## AgHg2GaTe4 (I-42m)
MACE-MPA-0 (machine-learned potential) results
remark: without LO-TO splitting
highest zone-center phonon frequency: 165 cm⁻¹

## ordered Sn0.5Ge3.5C (I-4m2), under biaxial strain of +2% in the (100) plane
vdW-DF-cx results
volume: 19.9 Å³ per atom

## K3Na3ZnF8 (R-3m)
DFT (r2SCAN) results
field gradient Vzz (K): -4.12 ×10²¹ V/m²
field gradient's asymmetry (K): 0.11
quadrupole coupling size (K): 6.00 MHz
highest NQR line (K): 3.01 MHz
field gradient Vzz (Na): 0.92 ×10²¹ V/m²
field gradient's asymmetry (Na): 0.21

## Sr3Ga2N4 (Pnna), electrons
HSE06 + SOC results
Seebeck coefficient at 600 K (doping 1e+18 per cm³): -418 μV/K
Seebeck coefficient at 600 K (doping 1e+19 per cm³): -226 μV/K
Seebeck coefficient at 600 K (doping 1e+20 per cm³): -77 μV/K

## SrScGa (P4/nmm)
DFT (r2SCAN) results
nearest neighbours (Sc–Ga): 2.88 Å
nearest neighbours (Sr–Sc): 3.41 Å

## Ta5Mo2 (C2/m)
DFT (r2SCAN) results
interband ε2 (3 eV): 20
interband ε2 (5 eV): 17

## SrTlO6I (P312)
DFT (PBEsol) results
mean electron effective mass: 0.42 electron masses

## La2YRu (Pnma)
DFT (r2SCAN) results
field gradient Vzz (Ru): 5.68 ×10²¹ V/m²
field gradient's asymmetry (Ru): 0.60
quadrupole coupling size (Ru): 63.2 MHz
highest NQR line (Ru): 17.8 MHz

## CmBS3 (Pna21)
DFT (r2SCAN) results
electron density of states mass: 5.1 m_e
effective density of conduction states at 300 K: 2.9e+20 per cm³
distance to the next conduction band of its spin: 0.00 eV
hole mass: 2.5 m_e
hole density of states mass: 5.0 m_e
effective density of valence states at 300 K: 2.8e+20 per cm³

## ZrFePt2 (I4/mmm)
DFT (r2SCAN) results
electrons per atom (filled shells, Zr 4d): 3.1
band centre from the Fermi level (filled shells, Zr 4d): -3.13 eV
electrons per atom (filled shells, Fe 3d): 6.6
band centre from the Fermi level (filled shells, Fe 3d): -2.88 eV
electrons per atom (filled shells, Pt 5d): 8.9
band centre from the Fermi level (filled shells, Pt 5d): -3.92 eV

## L10 FePt, pressure: 6 GPa
DFT (PBEsol) results
lowest optical phonon at the zone centre (negative if imaginary): 177.2 cm⁻¹

## Zr2TiZnN (P4/mmm)
DFT (r2SCAN) results
elastic constant (C11): 293 GPa
elastic constant (C12): 64.2 GPa
elastic constant (C13): 86.3 GPa
elastic constant (C33): 326 GPa
elastic constant (C44): 78.4 GPa
elastic constant (C66): 55.3 GPa

## AlB4N5 (R3m), -1% biaxial strain in the (0001) plane
DFT (r2SCAN) results
energy relative to the unstrained cell: 3.887 meV/atom
mean in-plane stress, positive in tension: -8.695 GPa

## Mg3Si4O10(OH)2 (P-1)
r2SCAN+rVV10 results
isochoric specific heat at 298 K: 0.839 J/(g K)

## ordered Pb2SnSTe1.5Se0.5 (C2)
HSE12 results
remark: doubtful
mean electron effective mass: 0.16 electron masses

## Cu3NbSe3S (R3m), electrons
r2SCAN + SOC results
Seebeck coefficient at 300 K (doping 1e+18 per cm³): -612 μV/K
Seebeck coefficient at 300 K (doping 1e+19 per cm³): -415 μV/K
Seebeck coefficient at 300 K (doping 1e+20 per cm³): -223 μV/K
Seebeck coefficient at 300 K (doping 1e+21 per cm³): -74 μV/K

## ordered HfPtGe0.5Sn0.5 (R3m)
r2SCAN+D3(BJ)-ATM results
formation energy: -1.07 eV per atom

## FrSr2F5 (I4/mmm)
PET-MAD-S 1.6 (machine-learned potential) results
remark: without LO-TO splitting
highest zone-center phonon frequency: 347 cm⁻¹

## HgNi (Pm-3m), -2.25% biaxial strain in the (001) plane, other dimensions held
TPSS results
calculated band gap: 0.00 eV

## Sc8Ge3PSe4 (R-3m)
DFT (r2SCAN) results
elastic constant (C11): 154 GPa
elastic constant (C12): 44.9 GPa
elastic constant (C13): 51.8 GPa
elastic constant (C33): 147 GPa
elastic constant (C44): 66.2 GPa
elastic constant (C14): -14.0 GPa

## Zr4GeSb7 (Pm)
DFT (r2SCAN) results
volume: 23.5 Å³ per atom

## Y4GaTe3 (Cmmm)
r2SCAN+rVV10 results
remark: metallic, and in good metals electrons carry most of the heat
bulk over shear modulus: 1.69
longitudinal sound speed: 4.35 km/s
transverse sound speed: 2.50 km/s
mean sound speed: 2.78 km/s
Debye temperature: 271 K
minimum lattice thermal conductivity: 0.56 W/(m K)

## LaBiO3 (R3c)
DFT (r2SCAN) results
net magnetic moment: 0.00 μB per atom

## C24H26N8 (P-1)
r2SCAN+rVV10 results
distance to the next valence band: 0.00 eV